DFT results

FeB-type HfB | DFT-r2SCAN | width of the spectral range with hyperbolic behavior 0.00 eV | metric chroma (C*) 1 | L* 71 | a* (+ red, − green) 0.00 | b* (yellowness/blueness) 1 | lowest of the three principal plasma energies 3.86 eV
DyRuGa3 in Pm-3m | DFT-r2SCAN | width of the spectral range with hyperbolic behavior 0.00 eV | metric chroma (C*) 4 | L* 78 | a* (+ red, − green) -2 | b* (yellowness/blueness) 3 | lowest of the three principal plasma energies 3.52 eV
intermetallic HfCu<sub>6</sub>Al<sub>6</sub> in Immm, #71 | DFT-r2SCAN | width of the spectral range with hyperbolic behavior 0.00 eV | metric chroma (C*) 2 | L* 80 | a* (+ red, − green) 1 | b* (yellowness/blueness) 2 | lowest of the three principal plasma energies 4.74 eV
Sb2 Sn4 Te1 in R-3m, #166 | DFT-r2SCAN | width of the spectral range with hyperbolic behavior 0.00 eV | metric chroma (C*) 1 | L* 92 | a* (+ red, − green) 0.00 | b* (yellowness/blueness) -1 | lowest of the three principal plasma energies 3.29 eV